Computed values

Experiment gives Mn15Si26 (I-42d) a band gap of 0.7 eV (single crystal, thermal gap, extrapolated to 0 K, corrected for MnSi precipitates, resistivity vs temperature). At the r2SCANh level, Nowotny chimney-ladder Mn15Si26 shows a calculated band gap of 0.45 eV.
According to r2SCAN+rVV10, Sc3SiB5 in P-3m1 has a density of 3.55 g/cm³, an energy above competing phases of 109 meV/atom, a cohesive energy of 6.19 eV/atom and a states at Fermi level of 0.37 per eV per atom.
According to r2SCAN+rVV10, a film of fcc Au(100) on rhombohedral KNdTe2(10-11), lattice match 2 has a shortest distance across of 2.74 Å and an interface dipole of 1.52 eV.
According to DFT (r2SCAN), LiBaB9O15 in R3c has a refractive indices for light polarised (across c) of 1.544 and a refractive indices for light polarised (along c) of 1.560.
At the DFT (r2SCAN) level, the (112) surface of TaRhGe in Pnma shows a surface energy of 1.97 J/m2.
At the BEEF-vdW level, CsTbCdSe3 in Cmcm shows a formation energy of -1.39 eV/atom.
According to hybrid DFT (HSE06), LaMg2ZnP3 in P6_3/mmc has a calculated band gap of 1.10 eV.
At the derived from HSE06, and from the study of self-trapping (r2SCAN, with the carrier's self-interaction removed), with any spin-orbit correction level, CdF2 in P4_2/mnm shows a calculated band gap, with any spin-orbit shift, less the depth of the self-trapped hole's level of 3.15 eV.
According to DFT (r2SCAN), Y2Zn2GeSi in Pmmn has a unscreened plasma energy of free electrons of 4.20 eV, a least unscreened plasma energy over polarisations of 3.66 eV, a lowest plasmon of 14.80 eV, a sunlight absorbed by an opaque piece of 53 %, a daylight through a 10 nm film of 24 % and a width of hyperbolic range of 0.00 eV.
At the r2SCAN+rVV10 shifted to the HSE06 gap level, C14H15N3OS in P2_1 shows an onset of direct absorption at 1 per μm of 3.72 eV, a calculated onset above band gap of 0.03 eV, an onset of direct absorption at 10 per μm of 4.29 eV, a direct absorption at 589 nm of 0.00 per μm and an efficiency of an ideal solar cell 0.5 μm thick by direct absorption of 0.5 %.
At the HISS level, Cd4ZnS5 in R3m shows a calculated band gap of 2.66 eV.
According to r2SCAN+U, Sr3ScCrO6 in R-3c has a mean phonon frequency (Sr) of 150 cm-1, a mean phonon frequency (Sc) of 300 cm-1, a mean phonon frequency (Cr) of 327 cm-1 and a mean phonon frequency (O) of 392 cm-1.
According to DFT (r2SCAN), GdC2 in I4/mmm has a unscreened plasma energy of free electrons of 5.94 eV, a lowest plasmon of 3.12 eV, a width of clear window above plasmon of 0.26 eV, a plasmonic quality −ε1/ε2 at 633 nm of 1.3, a sunlight absorbed by an opaque piece of 26 % and a daylight through a 10 nm film of 65 %.
At the DFT (r2SCAN) level, Na2CeCl6 in R-3 shows a r2SCAN gap without the coupling of 1.94 eV.
According to DFT (r2SCAN), half-Heusler TiCoSb ((001) biaxial strain, ε = +2.4%) has a volume of 17.3 Å³/atom.
According to DFT (PBEsol), Sc3O in R-3c has a density of states within about 0.2 eV of the Fermi level of 1.091 states/eV per atom, a shear modulus (Hill average) of 51.49 GPa, a Young's modulus (Hill average) of 130.5 GPa, an elastic constant C11 of 156.7 GPa, an elastic constant C12 of 70.99 GPa and an elastic constant C13 of 50.91 GPa.